First-principles data

According to DFT (r2SCAN), AgMg7 in Fm-3m has a unscreened plasma energy of free electrons of 7.56 eV, a lowest plasmon of 10.58 eV, a plasmonic quality −ε1/ε2 at 633 nm of 2.9, a sunlight absorbed by an opaque piece of 11 %, a daylight through a 10 nm film of 25 % and a mean interband ε2 from 800 to 2500 nm of 47.
At the r2SCAN+SOC level, Ta6MoFe in I4/mmm shows an orbital moments (spins along c, Fe) of 0.052 μB and an orbital moments (spins along [1 −1 0], Fe) of 0.052 μB.
According to r2SCAN+rVV10, Tl2MnNpTe4 in P2/m has a mean Bader basin volume (Tl) of 31.7 Å³, a mean Bader basin volume (Mn) of 14.8 Å³, a mean Bader basin volume (Np) of 22.3 Å³ and a mean Bader basin volume (Te) of 39.7 Å³.
At the r2SCAN+rVV10 level, C4H6CdClN2O4P in P-1 shows a mean Bader charge (Cl) of -0.68 e.
According to r2SCAN+SOC, K3LaP2S8 in P21/c has a valence spin splitting of 0.00 meV, a valence spin splitting coefficient α of 0.00 eV Å, a conduction spin splitting of 0.00 meV and a conduction spin splitting coefficient α of 0.00 eV Å.
According to hybrid DFT (HSE06), interstitial Li in Ba2Ge in Pnma has a transition level above valence band (+1/0) of 0.31 eV and a transition level below conduction band (+1/0) of 0.00 eV.
According to r2SCAN+rVV10 shifted to the HSE06 gap, CaCl6InSc in P-31c has an onset of direct absorption at 1 per μm of 3.79 eV, a computed onset above band gap of 0.24 eV, an onset of direct absorption at 10 per μm of 3.94 eV, a direct absorption at 589 nm of 0.00 per μm and an efficiency of an ideal solar cell 0.5 μm thick by direct absorption of 0.3 %.
According to r2SCAN+rVV10, an alpha-MoO3(100) slab has a surface ionization energy of 8.87 eV. Measurements on MoO3 (Pnma) find a surface ionisation energy of 9.5 eV.